| Formula | Space group | Functional | Remark | Result |
|---|---|---|---|---|
| ScAgGa2 | P4/mmm | r²SCAN | - | volume of the conventional unit cell (4 atoms) 70.00 Å³ |
| rhombohedral Ti3NiS6 (titanium nickel sulfide) | R-3 | GFN1-xTB (tight binding) | doubtful: it relaxed to a cell whose proportions differ from the given one's by over 8% | volume of the conventional unit cell (hexagonal axes, Z = 3) 513.8 Å³ |
| BiMn2O2(PO4) | Pnma | r²SCAN+U | - | volume of the conventional unit cell (Z = 4) 528.4 Å³ |
| cubic intermetallic RhPtAgAl | F-43m | PET-MAD-S 1.6 (machine-learned potential) | - | volume of the conventional unit cell (Z = 4) 242.2 Å³; volume per atom 15.14 Å³ |
| tetragonal intermetallic TiRhIr2Al8 | P4/mmm | r²SCAN+D3(BJ)-ATM | - | volume of the conventional unit cell 209.6 Å³; number of atoms in the cell 12 |
| B2 ruthenium monosilicide | - | MS0 | - | volume of the conventional unit cell (Z = 1) 24.60 Å³; volume per atom 12.30 Å³ |
| TiSn2O6 | P-31m | r²SCAN | - | volume of the conventional unit cell 101.4 Å³; number of atoms in the cell 9 |
| trigonal GaAl2PAs2 | P3m1 | LDA | - | volume of the conventional unit cell (Z = 1) 129.4 Å³ |
| Bi3InSe6 | R3m | r²SCAN+D3(BJ) | - | volume of the conventional unit cell (hexagonal axes) 842.6 Å³; number of atoms in the cell 30 |
| InAlNbTe5 | P21/c | r²SCAN+rVV10 | - | volume of the conventional unit cell (Z = 8) 2062 Å³ |
| orthorhombic CuPSe | Pmn21 | r²SCAN-L | - | volume of the conventional unit cell (Z = 2) 107.8 Å³ |
| monoclinic intermetallic Fe3Ir2 | C2/m | r²SCAN | - | volume of the conventional unit cell (Z = 2) 130.1 Å³ |